{"compound": "PdSbAs2", "space_group": "C2/m, no. 12", "method": "DFT-r2SCAN", "Fermi-level DOS projected onto Pd 4d orbitals (per eV per Pd atom)": 0.24, "Fermi-level DOS projected onto Sb 5s orbitals (per eV per Sb atom)": 0.052, "Fermi-level DOS projected onto Sb 5p orbitals (per eV per Sb atom)": 0.58, "Fermi-level DOS projected onto As 4s orbitals (per eV per As atom)": 0.030, "Fermi-level DOS projected onto As 4p orbitals (per eV per As atom)": 0.17}
{"compound": "SrTa3O4", "space_group": "Amm2, no. 38", "method": "DFT-r2SCAN", "magnetic moment per atom [μ_B/atom]": 0.00}
{"compound": "Y3Cu2", "space_group": "Cmmm, no. 65", "method": "DFT-r2SCAN", "rigidity modulus [GPa]": 20.9, "E [GPa]": 56.0, "Poisson's ratio ν": 0.34, "density [g/cc]": 5.41, "K [GPa]": 58.8, "universal elastic anisotropy index": 0.81}
{"compound": "cubic double perovskite Sr2AlSbO6", "system": "(111) surface, terminated by half a plane of Al, with SrO3 beneath, from the bulk band edges", "method": "DFT-r2SCAN", "conduction band minimum below the vacuum level [eV]": 1.59}
{"compound": "Hf2RhAl3", "space_group": "R-3m, no. 166", "method": "DFT-r2SCAN", "formation energy per atom [eV/atom]": -0.74}
{"compound": "Ti4NbNi5Sn5", "space_group": "R3m, no. 160", "method": "DFT-r2SCAN", "mean ε2 over 800–2500 nm (interband only, no Drude term)": 4.3}
{"compound": "Pt3Ni2Cu", "space_group": "P4/mmm, no. 123", "method": "DFT (LDA)", "remark": "doubtful", "mean atomic volume [Å³ per atom]": 12.7}
{"compound": "antimony(III) selenide", "space_group": "P-31m, no. 162", "method": "DFT-r2SCAN", "formation energy per atom [eV/atom]": -0.18, "experimental value": "Sb2Se3 (orthorhombic, Pnma): formation enthalpy -127.6 kJ/mol (298 K)"}
{"compound": "NdIrGe", "space_group": "Pnma, no. 62", "method": "DFT-r2SCAN", "44 component of the elastic stiffness tensor in Voigt notation [GPa]": 61.6, "55 component of the elastic stiffness tensor in Voigt notation [GPa]": 39.8, "66 component of the elastic stiffness tensor in Voigt notation [GPa]": 35.5}
{"compound": "Pd6ZnSb", "space_group": "P4/mmm", "method": "DFT-r2SCAN", "unscreened plasma frequency [eV]": 3.78, "rms Fermi velocity ⟨v_F²⟩^(1/2) [×10⁵ m/s]": 3.57, "ρλ [×10⁻¹⁶ Ω m²]": 14.3, "min. plasma freq. [eV]": 3.58, "highest plasma frequency ωp in any direction [eV]": 3.88, "ρλ along the most favorable axis [×10⁻¹⁶ Ω m²]": 13.6}
{"compound": "Sc3Ru4Sb", "space_group": "R-3m, no. 166", "method": "DFT-r2SCAN", "N(EF) with SOC [per eV per atom]": 0.59}
{"compound": "BaLa2Co3O9", "space_group": "Cm", "method": "DFT-HSE06", "maximum absolute local magnetic moment on Co (atomic-sphere integration) [μB]": 2.93, "maximum absolute local magnetic moment on O (atomic-sphere integration) [μB]": 0.14}
{"compound": "Fe2Ga", "space_group": "P-3m1, no. 164", "method": "DFT-r2SCAN", "magnetic moment per atom [μ_B/atom]": 1.66}
{"compound": "KMg(NH)(NH2)", "space_group": "Pnma, no. 62", "method": "DFT-r2SCAN", "K phonon band center [1/cm]": 112, "Mg phonon band center [1/cm]": 332, "N phonon band center [1/cm]": 434, "H phonon band center [1/cm]": 1525}
{"compound": "WMoS4", "space_group": "P-6m2, no. 187", "system": "substitutional N impurity at the S site, Wyckoff site 2h, x = 1/3, y = 2/3, z = 0.13, optimal growth conditions for forming this defect", "method": "r2SCAN+rVV10 with HSE06 band edges", "energy of formation for net charge 0 with the electron chemical potential at the VBM [eV]": 1.48, "energy of formation for net charge -1 with the electron chemical potential at the VBM [eV]": 1.79}
{"compound": "K2Se2O5", "space_group": "P1, no. 1", "method": "DFT-r2SCAN", "average electron effective mass [m_0]": 2.70}
{"compound": "Rb2PbCl6(110) deposited on Sb2Se3(100)", "method": "r2SCAN+rVV10", "separation work [J/m²]": 0.14, "shortest interfacial contact distance [Å]": 3.21, "interface dipole [eV]": 0.92}
{"compound": "Na(100) deposited on MoSi2(101), lattice match 3", "method": "r2SCAN+rVV10", "separation work [J/m²]": 1.57, "shortest interfacial contact distance [Å]": 2.91, "V_CPD [eV]": -2.45}
{"compound": "Al5PSb4", "space_group": "I-4", "method": "EV93", "mh* (harmonic average over directions) [m_0]": 0.247}
{"compound": "TaNbNiRh", "space_group": "P4mm", "method": "DFT-r2SCAN", "wavelength of the reflectance dip [nm]": 610, "reflectivity at the dip wavelength [%]": 56}
{"compound": "YMgAlB6", "space_group": "Pmma, no. 51", "system": "(211) surface", "method": "DFT-r2SCAN", "specific surface energy [J/m²]": 2.07}
{"compound": "Ba2YGaS5", "space_group": "P-1", "method": "r2SCAN+rVV10 and r2SCAN", "Frohlich constant for electrons": 1.96, "polaronic binding energy of a conduction electron [meV]": 63, "polaron effective mass m*p (electron) [m_0]": 0.87, "Fröhlich coupling constant α for holes": 2.50, "hole polaron binding energy [meV]": 82, "hole effective mass including the polaron correction [m_0]": 1.7}
{"compound": "BaSrMgSb2", "space_group": "Cmc21", "method": "DFT-r2SCAN", "refractive index for polarisation parallel to the a-axis": 2.984, "nb": 2.937, "refractive index for light polarized along the c axis": 2.915}
{"compound": "Na2PbNiO4", "space_group": "C2/c, no. 15", "method": "r2SCAN+U", "formation energy per atom [eV/atom]": -1.47}
{"compound": "CsPaBr4", "space_group": "C2/m, no. 12", "method": "r2SCAN+rVV10 shifted to the HSE06 gap", "calculated absorption threshold measured from the band-gap energy [eV]": 0.88, "direct absorption edge (α = 10 μm⁻¹) [eV]": 3.41, "optical absorption coefficient for vertical transitions at a wavelength of 589 nm [per μm]": 1.7, "η_max of an ideal 0.5 μm thick solar cell (direct transitions only) [%]": 5.5}
{"compound": "BiSn5Se6", "space_group": "C2/m, no. 12", "method": "r2SCAN+rVV10", "unscreened plasma frequency [eV]": 3.43, "rms Fermi velocity ⟨v_F²⟩^(1/2) [×10⁵ m/s]": 6.91, "ρλ [×10⁻¹⁶ Ω m²]": 30.8, "min. plasma freq. [eV]": 2.63, "highest plasma frequency ωp in any direction [eV]": 4.43, "ρλ along the most favorable axis [×10⁻¹⁶ Ω m²]": 19.5}
{"compound": "Li7NbO6", "space_group": "R3, no. 146", "system": "substitutional Ti impurity at the Nb site", "method": "r2SCAN with HSE06 band edges", "remark": "The perfect crystal gains by a distortion that a defect or a carrier set off in another calculation, so it is probably unstable at 0 K, and these numbers are for the undistorted form", "full width at half maximum of the emission band at 300 K for electron capture at charge 0 [eV]": 0.76}
{"compound": "MgCuF4", "space_group": "P21/c, no. 14", "method": "DFT-HSE06", "remark": "without LO-TO splitting", "highest Γ-point phonon frequency [1/cm]": 544}
{"compound": "TbDy(PO4)2", "space_group": "I-4m2, no. 119", "method": "DFT-HSE06", "remark": "4f levels left out", "calculated minimum vertical gap between the valence and conduction bands [eV]": 7.99}
{"compound": "SrZn2Ga2", "space_group": "P4/nmm", "method": "DFT-r2SCAN", "mean atomic volume [Å³ per atom]": 20.2}
{"compound": "CaCN2(01-12)/CdTe(110) heterointerface", "method": "r2SCAN+rVV10 with HSE06 band edges", "valence band step from CdTe to CaCN2 [eV]": -0.71, "conduction band step from CdTe to CaCN2 [eV]": 2.85}
{"compound": "ferrous molybdate", "space_group": "P2/c, no. 13", "method": "r2SCAN+U", "density [g/cc]": 5.36, "energy relative to the most stable decomposition products [meV atom⁻¹]": 10, "experimental value": "FeMoO4 (β (MnMoO4 type, monoclinic), C2/m): density 4.368 g/cm³ (X-ray density)"}